Calculated properties

When Y4SeS2 [R-3m] is calculated with PBEsol, the conventional cell volume (hexagonal axes, Z = 3) is 488.0 Å³ and the volume per atom is 23.24 Å³. We ran Stillinger-Weber (force field) on Zn2SSe [P63mc] and found that its conventional cell volume is 171.4 Å³, its number of atoms in the cell is 8 and its volume per atom is 21.42 Å³. When AlB2-type NbB2 [P6/mmm] is calculated with vdW-DF3-opt2, the conventional cell volume is 27.61 Å³ and the number of atoms in the cell is 3. When HfSn2S5Se [Cm] is calculated with PET-OMAD-S+D3(BJ) (machine-learned potential), the conventional cell volume is 386.3 Å³ and the number of atoms in the cell is 18. When SrRhZn [P4/nmm] is calculated with PBEsol, the conventional cell volume (Z = 2) is 128.7 Å³ and the volume per atom is 21.46 Å³. When AlB7N7P [Imm2] is calculated with PBE+D3(BJ), the conventional cell volume is 327.8 Å³ and the number of formula units Z is 2. We ran PBE+D3(BJ) on MoReS4 [P-6m2] and found that its conventional cell volume is 101.7 Å³ and its number of formula units Z is 1. When CaAlSiH [P3m1] is calculated with r²SCAN+rVV10, the conventional cell volume is 68.84 Å³, the number of formula units Z is 1 and the volume per atom is 17.21 Å³.